tetragonal PbAl2S4 (space group I422, #97) by a learned potential, on slabs that it relaxed and DFT didn't -> average surface energy of the equilibrium crystal shape from slabs relaxed with a machine-learned potential rather than DFT 0.40 J m-2, Wulff area fraction of the main facet family from slabs relaxed with a machine-learning potential but not with DFT 45 %, equilibrium crystal shape (ECS) flatness (slabs relaxed by ML potential, not DFT) 1, equilibrium morphology elongation (slabs optimised with an ML potential, not with DFT) 2.67, Wulff shape sphericity (MLIP-relaxed slabs, no DFT relaxation) 0.84
monoclinic CuMnO(SO4) (space group C2/m, #12) by DFT (r2SCAN) -> max. atomic moment 4.10 Bohr magnetons, μ_0M 0.51 T, magnetic energy difference ΔE = E_other − E_FM (lowest-energy other order) 8 meV per magnetic atom
Hg4TeS3 (space group P-43m) by hybrid DFT (HSE06) -> calculated VBM–CBM gap 0.17 eV
rhombohedral CaCSe3 (space group R-3c, #167) by MACE-MPA-0 (machine-learned potential) (remark: doubtful: it relaxed to a cell whose proportions differ from the given one's by over 8%) -> elastic stiffness c44 10.83 GPa, isotropic Poisson ratio (VRH) 0.403, longitudinal wave velocity of the polycrystalline aggregate 3.079 km/s, shear sound speed (polycrystalline) 1.242 km/s, Debye temperature derived from elastic moduli 139.6 K
rhombohedral Al4P3Sb (space group R3m, #160) by DFT (r2SCAN) -> volume per atom 22.5 Å3/atom
hexagonal diamond Si (space group P63/mmc), +1.5% shear strain between [1-100] and [11-20] by PET-MAD-S 1.6 (machine-learned potential) -> frequency of the lowest Γ-point optical mode (negative values denote imaginary frequencies) 119.2 1/cm, lattice thermal conductivity at 300 K, averaged over x, y and z 130.9 W m-1 K-1, κ_ph(300 K) perpendicular to the c axis 131.9 W m-1 K-1, κ_ph ∥ c at 300 K 128.8 W m-1 K-1, average κ_L at 300 K (isotopically pure) 140.3 W m-1 K-1; vs measured: unstrained Si (diamond cubic, Fd-3m): thermal conductivity = 150 W/(m K) (300 K); unstrained Si (diamond, Fd-3m): thermal conductivity = 149 W/(m K) (298 K)
tetragonal Co3Cu (space group I4/mmm, #139), ε_biax = +1.6% in the (110) plane by DFT-PBEsol -> strain along the (110) plane normal -1.225 %
orthorhombic Zr2Al (space group Fddd, #70) by DFT-PBE -> volume per atom 20.6 Å3/atom
tetragonal AgCuI2 (space group P-4m2, #115) by r2SCAN+D4 -> ρ 5.76 g/cm^3, energy relative to competing phases 27 meV/atom
rhombohedral In3Ga2Cl7 (space group R3, #146) by hybrid DFT (HSE06) -> calculated smallest valence-to-conduction band separation at the same k-point 3.57 eV
tetragonal PrSbTe (space group P4/nmm, #129) by r2SCAN+rVV10 -> volume per atom 30.3 Å3/atom
RaBaHf2O6 (space group P4/mmm) by DFT (r2SCAN) -> ρ 9.16 g/cm^3, energy relative to competing phases 0 meV/atom, cohesive energy E_c 6.94 eV/atom
CuAu-ordered InGaP2 (space group P-4m2) by DFT-PBE -> formation energy per atom -0.32 eV/atom
rhombohedral (H3O)2Sr(SO4)2 (space group R-3, #148) by r2SCAN+rVV10 -> net magnetization 0.00 Bohr magnetons per atom
Mo3Ni (space group Pm-3m) by DFT-PBEsol -> formation energy per atom 0.10 eV/atom
NaCl-type lanthanum monosulfide, ε_biax = -0.8% in the (001) plane by DFT (r2SCAN) -> frequency of the lowest Γ-point optical mode (negative values denote imaginary frequencies) 256.3 1/cm, phonon resistivity ρ_ph perpendicular to c at T = 300 K 16.82 micro-ohm cm, c-axis ρ_e-ph at 300 K 18.02 micro-ohm cm, electron-phonon coupling parameter 0.427, conduction-electron mean free path at 300 K 6.839 nm; vs measured: unstrained LaS (NaCl type, Fm-3m): resistivity = 30 μΩ cm